Calculated properties

Within r2SCAN meta-GGA, Pt4GaSn [P4/mmm, tetragonal] is found to have an average Pt Bader charge of -0.53 e, an average Ga Bader charge of 0.94 e and an average Sn Bader charge of 1.18 e. K4TlBr5 [I4/m, tetragonal] was studied in r2SCAN+rVV10 shifted to the HSE06 gap, where its absorption threshold for vertical transitions at α = 1 μm⁻¹ equals 4.55 eV, its calculated onset–gap separation (E_onset − E_gap) equals 0.02 eV, its absorption threshold for vertical transitions at α = 10 μm⁻¹ equals 4.55 eV, its α_dir(589 nm) equals 0.00 per μm and its limiting efficiency of a 0.5-micrometre-thick solar cell based on the direct absorption spectrum equals 0.0 %. Within r2SCAN+U+rVV10, Li5CrI8 [Cmmm] is found to have a modulus of rigidity of 12.6 GPa, a Young modulus of 31.1 GPa, a Poisson's ratio of 0.23, a calculated density of 4.48 g/cm3, a bulk modulus B of 19.3 GPa and a universal elastic anisotropy (A_U) of 0.07. Within r2SCAN meta-GGA, Ti5Si2P2 [Cmce, orthorhombic] is found to have an average Ti Bader charge of 1.30 e, an average Si Bader charge of -1.53 e and an average P Bader charge of -1.73 e. the Na2Mg3Pb2 (100) surface [P42/mcm, tetragonal] was studied in r2SCAN meta-GGA, where its E_vac − E_F equals 3.0 eV. Within r2SCAN+rVV10, Ta3WSeS7 [R3m, rhombohedral] is found to have a plasma frequency ω_p of 2.14 eV, a √⟨v_F²⟩ of 2.68 ×10⁵ m/s, a ρλ of 31.7 ×10⁻¹⁶ Ω m², a minimum plasma frequency of 0.51 eV, a ħω_p (max) of 2.60 eV and a ρλ product along the best axis of 21.6 ×10⁻¹⁶ Ω m². Within r2SCAN meta-GGA, Ca4In4AsP3 [Pm] is found to have a V/N of 26 Å³/atom. Within rVV10, BClBrI [P21/m, monoclinic] (at 1 GPa) is found to have a lowest ω_opt(Γ) (< 0 if imaginary) of 30.55 cm⁻¹.